Computed values

r2SCAN meta-GGA gives LuLa₂S₃ (space group P3̄m1) a mean La Bader volume of 22.7 Å^3, a mean Lu Bader volume of 14.5 Å^3 and a mean S Bader volume of 26.7 Å^3.

PBEsol+DMFT at 600 K with a fixed double counting, paramagnetic predicts that GaV₂Nb (space group P4₂/mmc) (double counting: fixed, bands: pbesol, kelvin: 600) has a gap in the paramagnetic DMFT spectral function of 0.0 eV, a correlation-induced mass enhancement calculated with DMFT of 1.50, a γ per formula unit (DMFT) of 29.1 mJ/(mol K²), a maximum persistent local moment μ_loc (one Cartesian component, paramagnetic DMFT) of 0.70 Bohr magnetons and a maximum root-mean-square z component of the instantaneous local moment in DMFT of 2.02 Bohr magnetons.

r2SCAN+rVV10 gives CuC4ONH7Cl (space group C2/m) a N 2p electron count per atom (filled states) of 3.4, a centroid of the occupied N 2p PDOS (E_VBM = 0) of -5.08 eV, a H 1s electron count per atom (filled states) of 0.7, a centroid of the occupied H 1s PDOS (E_VBM = 0) of -5.54 eV, a Cu 3d electron count per atom (filled states) of 9.6 and a centroid of the occupied Cu 3d PDOS (E_VBM = 0) of -1.51 eV.

evGW0 from r2SCAN gives LiNO3 (space group P4332) a minimum direct band gap (evGW0) of 9.93 eV.

r2SCAN meta-GGA predicts that ZrPd₃Rb₂S₆ (space group Fmmm) has an EFG V_zz (Zr) of -5.50 ×10²¹ V/m², an EFG asymmetry parameter η at the Zr site of 0.05, an unsigned quadrupole coupling constant (QCC) of Zr of 23.4 MHz and a highest ν_NQR(Zr) of 7.02 MHz.

r2SCAN+rVV10 gives CrP₂Se₆ (space group R3) an ω_max of 496 cm^-1, a DOS-weighted average phonon frequency ω_av of 189 cm^-1, a Debye characteristic temperature from the first moment of the phonon spectrum of 362 K, a maximum phonon gap width Δω_max of 98 cm^-1, a zero-point energy correction of 35.1 meV/atom and a gravimetric heat capacity at constant volume (298 K) of 0.348 J g⁻¹ K⁻¹.

HSE06 hybrid DFT gives interstitial H in CaB2C2 (space group I4/mcm) a (0/1+) CTL above the VBM of 0.97 eV and a (0/1+) CTL below the CBM of 0.03 eV.

r2SCAN meta-GGA predicts that Al₂InPAs₂ (space group I4̄m2) (-1% uniaxial strain along [110]) has a minimum optical phonon frequency ω_min at the Γ point (imaginary modes negative) of 68.53 cm^-1, an isotropic average of the lattice thermal conductivity tensor at 300 K of 21.96 W m-1 K-1, a lattice thermal conductivity perpendicular to the c axis at 300 K of 25.78 W m-1 K-1 and an average lattice thermal conductivity of the isotopically pure crystal at 300 K of 22.00 W m-1 K-1.

r2SCAN with HSE06 band edges predicts that a substitutional magnesium impurity at the indium site in SnIn₂O₅ (space group Cmcm) (in the growth that favours it most) has an E_f(q = +2, E_F = E_VBM) of 0.77 eV, an E_f(q = 0, E_F = E_VBM) of 1.52 eV and an E_f(q = -1, E_F = E_VBM) of 2.83 eV.

DFT (PBEsol) gives CdHg3S3Te (space group R3m) (remark: without LO-TO splitting) a maximum zone-center phonon frequency (no LO-TO splitting) of 256 cm^-1.

r2SCAN+rVV10 gives PtSnZrS₆ (space group P3m1) a theoretical density of 5.136 g cm⁻³, a mean nearest-neighbor separation of 2.508 Å, a length of lattice vector a of 3.623 Å, a cell parameter along the c axis of 16.99 Å and an average distance from the Zr site to its 6 nearest neighbors of 2.555 Å.

r2SCAN+rVV10 with HSE06 band edges gives a substitutional antimony impurity at the tellurium site in ZnTe (space group P6₃mc) (site 2b at 1/3 2/3 0.47, in the growth that favours it most) a formation energy (E_F = E_g/2) of 0.09 eV.

r2SCAN meta-GGA predicts that RbHSO₄ (space group P2₁/c) has a r2SCAN gap without SOC of 6.24 eV.

r2SCAN meta-GGA gives amorphous Ni60Nb31Mo9 (remark: a learned potential made the glass; this method failed its lab check) a combined electronic and vibrational thermal conductivity at 600 K of 11.4 W m-1 K-1.

r2SCAN meta-GGA predicts that Au₃Cu₂Pd₈ (space group P2/m) has an interband ε_2 at 3 eV of 11 and an interband ε_2 at 5 eV of 5.2.

r2SCAN + SOC predicts that electrons in CaB₁₂H₁₂ (space group C2/c) has a Seebeck coefficient (1e+18 cm⁻³ doping, 300 K) of -447 uV/K, a Seebeck coefficient (1e+19 cm⁻³ doping, 300 K) of -253 uV/K and a Seebeck coefficient (1e+20 cm⁻³ doping, 300 K) of -94 uV/K.

r2SCAN meta-GGA gives ZnY₆Se₂S₃ (space group C2/m) a width of the photon-energy range with hyperbolic dispersion of 0.00 eV and an interband ε_2 averaged over 800–2500 nm of 22.

r2SCAN+rVV10 with HSE06 band edges gives a substitutional fluorine impurity at the bromine site in AuRbBr₄ (space group P2₁/c) (site 4e at 0.11 0.01 0.38, in equilibrium with the phases into which the crystal would decompose) a formation energy (E_F = E_g/2) of 0.20 eV.

r2SCAN with HSE06 band edges predicts that Y3Si5 on Si(001), with segregated In (remark: this method failed its lab check) has an electron injection barrier of 0.29 eV and a hole injection barrier of 0.82 eV.

r2SCAN meta-GGA predicts that Sr2AuP (space group Fm-3m) has a length of lattice vector a of 7.518 Å, a theoretical density of 6.303 g cm⁻³, a mean nearest-neighbor separation of 3.255 Å and a smallest separation between any gold atom and another atom of 3.255 Å.

r2SCAN meta-GGA gives Tc₂O₃F₂ (space group P1̄) an E_f of -1.9 eV per atom.

r2SCAN+rVV10 predicts that Cs₂S₃ (space group Cmc2₁) has a computed minimum direct band gap of 1.67 eV.

r2SCAN meta-GGA predicts that GaCoNbLi (space group F4̄3m) has a mean Li Bader volume of 2.8 Å^3, a mean Nb Bader volume of 15.6 Å^3, a mean Co Bader volume of 16.0 Å^3 and a mean Ga Bader volume of 16.6 Å^3.

r2SCAN0 gives Be₃Lu₄O₉ (space group P2₁/c) a cell volume per atom of 12 Å3/atom.

r2SCAN+rVV10 predicts that cubic ScAs(100) on a cubic CoAl(110) substrate has a work of separation of 2.18 J m-2, a d_min (film–substrate) of 2.35 Å and a contact potential difference Φ(ScAs) − Φ(CoAl) of -0.66 eV.

r2SCAN meta-GGA predicts that the (101) surface of TiCuSi (space group Pnma) has a work function of 3.9 eV.

HSE06 hybrid DFT gives GaScRbF₇ (space group Amm2) (+2.4% uniaxial strain along [001], other dimensions held) a computed electronic band gap of 7.0 eV.

r2SCAN + SOC gives holes in InScLa₂O₆ (space group P2₁/c) a Seebeck coefficient (1e+18 cm⁻³ doping, 300 K) of 531 uV/K, a Seebeck coefficient (1e+19 cm⁻³ doping, 300 K) of 335 uV/K, a Seebeck coefficient (1e+20 cm⁻³ doping, 300 K) of 162 uV/K and a Seebeck coefficient (1e+21 cm⁻³ doping, 300 K) of 87 uV/K.

r2SCAN shifted to the HSE06 gap + SOC gives In₂MgPbBr₆ (space group R3) a long-wavelength index of refraction of 2.16, an electronic contribution to the dielectric constant of 4.66, a RI at 589 nm of 2.29, a static electronic birefringence of 0.071, a birefringence at a wavelength of 589 nm of 0.086 and an Abbe number of 11.

r2SCAN meta-GGA predicts that La₃AsO₃ (space group R3̄) has an elastic constant C15 of -6.2 GPa.

r2SCAN + SOC predicts that electrons in Li2TiF6 (space group P42/mnm) (remark: The electrons are so heavy that they may hop rather than move in bands, which the calculation assumes) has a (S²σ/τ)_max at T = 300 K of 3.5 ×10¹⁰ W/(m K² s), a (S²σ/τ)_max at T = 600 K of 2.5 ×10¹⁰ W/(m K² s) and a (S²σ/τ)_max at T = 900 K of 1.9 ×10¹⁰ W/(m K² s).

r2SCAN meta-GGA predicts that BaZnTe2O7 (space group Ama2) (remark: signs depend on the cell's orientation) has an ionic contribution to the Pockels coefficient r23 of 0.93 pm/V, an ionic contribution to the Pockels coefficient r13 of 0.84 pm/V, an ionic contribution to the Pockels coefficient r51 of 0.14 pm/V, an ionic contribution to the Pockels coefficient r42 of 0.21 pm/V and an ionic contribution to the Pockels coefficient r33 of 1.54 pm/V.